DFT results

Task: estimate the GGA-PBE result for SiSn₃ (P4̄m2).
Answer: unit cell volume 128.5 Å³ and number of atoms in the cell 4

Q: What does PET-OMat-S (machine-learned potential) give for Co₂Ni₂Ru (C2/m)?
A: The cell volume V (10 atoms) is 114.8 Å³ and the volume per atom is 11.48 Å³.

Q: What does MACE-MPA-0 (machine-learned potential) give for HfSiO4 (Pmma)?
A: The conventional cell volume (12 atoms) is 278.2 Å³.

Q: What does GGA-PBEsol give for Hf₂N₃Sc (P3̄m1)?
A: The unit cell volume is 67.80 Å³, the number of atoms in the cell is 6 and the volume per atom is 11.30 Å³.

Task: estimate the r²SCAN result for Sr10RhRu4O20 (I4/m).
Answer: unit cell volume (70 atoms) 961.8 Å³ and volume per atom 13.74 Å³

Q: What does LDA give for Au₃Cr (Pm3̄m)?
A: The unit cell volume (4 atoms) is 64.19 Å³ and the volume per atom is 16.05 Å³.

Task: estimate the GFN1-xTB (tight binding) result for AlGa₃P₄ (P3m1).
Answer: unit cell volume (8 atoms) 177.9 Å³

Q: What does GGA-PBEsol give for Ag₃Cu₃Sn₂ (Pmm2)?
A: The unit cell volume (8 atoms) is 130.3 Å³.

Q: What does r²SCAN give for GaN₂Nd (I4̄2d)?
A: The conventional cell volume (Z = 4) is 225.6 Å³.

Q: What does BLYP give for MoN₂Ta (P6₃/mmc)?
A: The cell volume (Z = 2) is 87.52 Å³.

Task: estimate the GGA-PBE result for Al₃N₆Sc₂Y (P2/m).
Answer: volume of the unit cell 133.5 Å³ and number of atoms in the cell 12

Task: estimate the r2SCAN+rVV10 result for CsPaH2Cl8 (P-1).
Answer: volume of the conventional unit cell 321.5 Å³, number of formula units Z 1 and volume per atom 26.79 Å³

Task: estimate the GGA-PBEsol result for CuOTeY (P4/nmm).
Answer: cell volume V (Z = 2) 144.0 Å³

Task: estimate the r²SCAN result for FeMn₆N₂Sn (P4/mmm).
Answer: unit cell volume (Z = 1) 128.9 Å³ and volume per atom 12.89 Å³

Q: What does optPBE-vdW give for B₂Cu₂SSe₃ (C2)?
A: The volume of the unit cell (16 atoms) is 268.9 Å³.

Task: estimate the r²SCAN result for SiO2 (I-43m).
Answer: cell volume 675.4 Å³, number of atoms in the cell 36 and volume per atom 18.76 Å³

Q: What does r2SCAN+U+rVV10 give for Li₅Mo₃O₁₀V₂ (P1̄)?
A: The unit cell volume is 191.2 Å³ and the number of atoms in the cell is 20.

Q: What does r2SCAN+rVV10 give for HfNbTe4 (P-3m1)?
A: The unit cell volume is 173.2 Å³ and the number of formula units Z is 1.

Task: estimate the PW91 result for S₃SeTe₂Zn₆ (P3m1).
Answer: unit cell volume 282.1 Å³ and number of formula units Z 1

Q: What does BEEF-vdW give for TiTaAl2 (Cmmm)?
A: The cell volume V (Z = 2) is 131.7 Å³.

Task: estimate the GGA-PBEsol result for Pb₂SSnTe₂ (Imm2) (remark: doubtful: it relaxed to a cell whose proportions differ from the given one's by over 8%).
Answer: conventional cell volume 359.5 Å³, number of atoms in the cell 12 and volume per atom 29.96 Å³

Q: What does r²SCAN give for BaIn₂O₆Ru (P6₃/mmc)?
A: The cell volume (20 atoms) is 305.8 Å³.

Task: estimate the r²SCAN result for YNi6Ga6 (Immm).
Answer: cell volume V 348.7 Å³ and number of atoms in the cell 26

Q: What does HSE give for Al₂CuRh (Fm3̄m)?
A: The conventional cell volume is 211.5 Å³, the number of formula units Z is 4 and the volume per atom is 13.22 Å³.

Task: estimate the r²SCAN result for Ta5Sn (Cmmm).
Answer: unit cell volume 221.3 Å³, number of formula units Z 2 and volume per atom 18.44 Å³

Q: What does r2SCAN+rVV10 give for NOSn₂Sr₆ (Fm3̄m)?
A: The unit cell volume (Z = 4) is 1100 Å³.

Task: estimate the TM result for Mg₂O₆ScV (R3).
Answer: conventional cell volume (hexagonal axes, Z = 3) 313.1 Å³ and volume per atom 10.44 Å³

Task: estimate the optB86b-vdW result for Cl₄HIn₅O₆ (P2₁/m).
Answer: unit cell volume 554.2 Å³ and number of formula units Z 2

Task: estimate the GGA-PBE result for anti-Ruddlesden-Popper Sr4Sb2O (I4/mmm).
Answer: unit cell volume 436.1 Å³ and number of formula units Z 2

Task: estimate the r2SCAN+U result for Cl₂Cs₂MnO₆V₂ (Cmm2).
Answer: conventional cell volume (Z = 2) 549.4 Å³

Q: What does HSE give for gamma-Si3N4 (Fd-3m)?
A: The conventional cell volume is 458.5 Å³, the number of formula units Z is 8 and the volume per atom is 8.188 Å³.

Task: estimate the r2SCAN+SOC result for CoHfZn (Cmcm).
Answer: cell volume V (Z = 4) 177.4 Å³